Simulation summary

Formula; Symmetry; Case; Functional; Remark; Result
rhombohedral ordered Hg0.6Cd0.4S; No. 166; -; DFT (PBEsol); -; average volume per atom 20 Å3/atom
hexagonal ordered Mg0.5Zn1.5Pd; No. 191; -; PET-OMat-S (machine-learned potential); -; average volume per atom 17 Å3/atom
monoclinic I6 Lu1 Sb1; No. 5; +2% biaxial strain in the (001) plane; r2SCAN+D3(BJ); -; lowest zone-centre optic mode frequency (negative when imaginary) 32.07 cm^-1
tetragonal Au3 Ca2 In1 Zn4; No. 115; -; DFT (r2SCAN); -; "Ca 3d PDOS at E_F (states/eV/Ca atom) 0.60; Au 5d PDOS at E_F (states/eV/Au atom) 0.072; Zn 3d PDOS at E_F (states/eV/Zn atom) 0.008; In 5s PDOS at E_F (states/eV/In atom) 0.070; In 5p PDOS at E_F (states/eV/In atom) 0.67"
orthorhombic VO2 (vanadium dioxide); No. 29; -; r2SCAN+U; -; first-neighbor distance r(V–O) 1.77 Å
monoclinic As1 P1 Sb2; No. 6; -; r2SCAN+rVV10; -; "optical reflectivity R at 450 nm 69 %; optical reflectivity R at 550 nm 63 %; optical reflectivity R at 633 nm 63 %; optical reflectivity R at 650 nm 63 %"
orthorhombic Ni2 Sr3; No. 65; -; DFT (r2SCAN); -; "Sr 4d PDOS at E_F (states/eV/Sr atom) 0.40; Ni 3d PDOS at E_F (states/eV/Ni atom) 0.52"
triclinic As1 In3 Se4 Zn1; No. 1; -; hybrid DFT (HSE06); -; theoretical band gap E_g 1.7 eV
triclinic Fe2 H1 Li3 O14 P4; No. 2; -; r2SCAN+U; -; "E_hull 37 meV per atom; mass density 2.93 g cm⁻³"
cubic As1 Ni7; No. 225; -; DFT (r2SCAN); -; "mean Ni Bader volume 10.5 Å^3; mean As Bader volume 13.6 Å^3"
cubic Ag1 Ba4 O12 Sb3; No. 229; -; DFT (r2SCAN); -; "F_vib(50 K) 51 meV per atom; F_vib(100 K) 48 meV per atom; F_vib(200 K) 33 meV per atom; F_vib(298 K) 10 meV per atom; F_vib(600 K) -100 meV per atom; F_vib(1000 K) -304 meV per atom"
Pt4AlSi3; Pm; -; DFT (r2SCAN); -; B_0 188 GPa
TiCrIr2B2; P-62m; -; DFT (r2SCAN); -; "ρλ along the worst axis 80.5 ×10⁻¹⁶ Ω m²; spin polarization of the current -7 %"
C13H16BNO2; C2/c; -; r2SCAN+rVV10; -; "number of 2p electrons per oxygen atom in filled states 4.7; oxygen 2p band centre (filled states only, valence band top at zero) -3.29 eV; number of 2p electrons per nitrogen atom in filled states 3.3; nitrogen 2p band centre (filled states only, valence band top at zero) -4.41 eV"
monoclinic WF5 (tungsten pentafluoride); No. 15; -; optB88-vdW; -; near-Fermi-level density of states (DOS, window half-width ≈ 0.4 eV) 0.642 states/eV per atom
pyrite-type MgSe2; Pa-3; interstitial H; r2SCAN with HSE06 band edges; further charges may be stable; "0–0 transition energy for electron capture starting from charge state +1 1.45 eV; lattice relaxation energy for electron capture by the +1 charge state 1.15 eV"
monoclinic Br7 Cu2 Fe2; No. 15; -; r2SCAN+U+rVV10; -; ΔH_f -0.5 eV per atom
Cmcm YGe3(010) on F-43m BAs(110), fit 3; -; -; r2SCAN+rVV10; -; "minimum interfacial distance 2.03 Å; potential step due to the interface dipole -0.279 eV"
tetragonal ordered CuIn0.5Ga0.5Te2; No. 82; +2.25% biaxial strain in the (110) plane; DFT (PBEsol); -; lowest zone-centre optic mode frequency (negative when imaginary) 53.71 cm^-1
KB3S5; P1; -; hybrid DFT (HSE06); -; average volume per atom 21 Å3/atom
cubic Cr2 Pd1 Se4; No. 227; -; DFT (r2SCAN); -; "number of 4d electrons per palladium atom in filled states 9.0; occupied Pd 4d band centre relative to E_F -2.41 eV; number of 3d electrons per chromium atom in filled states 4.8; occupied Cr 3d band centre relative to E_F -2.09 eV; number of 4p electrons per selenium atom in filled states 4.5; occupied Se 4p band centre relative to E_F -3.20 eV"
cubic Al1 Co1 Ru1 Ta1; No. 216; -; DFT (r2SCAN); -; B_0 228 GPa
Er3Ni6Si2; Im-3m; -; DFT (r2SCAN); -; "Er 5d PDOS at E_F (states/eV/Er atom) 0.18; Ni 3d PDOS at E_F (states/eV/Ni atom) 0.25; Si 3p PDOS at E_F (states/eV/Si atom) 0.26"
orthorhombic As3 Ga3 In2 S3; No. 25; -; r2SCAN+rVV10; -; B_0 46 GPa
rhombohedral Ca3 Na1 O6 Ru1; No. 167; -; DFT (r2SCAN); -; "elongation of the Wulff shape 1.158; equilibrium crystal shape (ECS) flatness 1; dominant facet family's share of the equilibrium crystal shape (ECS) area 49 %; average surface energy of the equilibrium crystal shape 1.13 J m-2; formation energy of a 5 nm nanoparticle -2.350 eV per atom; equilibrium crystal shape (ECS) sphericity Ψ 0.93"
tetragonal Ir2 Mg1 Nb2; No. 127; W incorporated on the Nb sublattice (WNb), 1 in 12; r2SCAN+SOC; -; substitution energy 1.0 eV
monoclinic Ba2 S6 Ta1 V1; No. 12; -; DFT (r2SCAN); -; "T_N 63 K; mean-field transition temperature T_MF 174 K; Weiss temperature -184 K; energy width of the spin-wave spectrum 52 meV; maximum spin-wave velocity 34 km/s; lowest magnon velocity 10 km/s"
rhombohedral N2 Zr3; No. 166; -; DFT (r2SCAN); -; "mass density 6.88 g cm⁻³; energy relative to competing phases 15 meV per atom; cohesive energy 6.92 eV per atom; Fermi-level density of states 0.40 per eV per atom"
cubic Hg1 K1 Rb1 Se1; No. 216; -; r2SCAN+rVV10 shifted to the HSE06 gap; -; "absorption coefficient at 589 nm from direct transitions 0.00 per μm; maximum theoretical PV efficiency for a 0.5-micrometer-thick absorber (direct absorption only) 8.1 %"
trigonal Co1 O6 Pt2; No. 162; -; DFT (PBEsol); without LO-TO splitting; ω_max(Γ) 625 cm^-1
rhombohedral Se8 Sn1 Ti4; No. 166; -; DFT (r2SCAN); -; "saturation magnetic polarisation J_s 0.072 T; spin polarization at E_F 85 %"
trigonal Mo1 Se6 V2; No. 162; -; r2SCAN+rVV10; -; magnetic moment per atom 0.0 μB per atom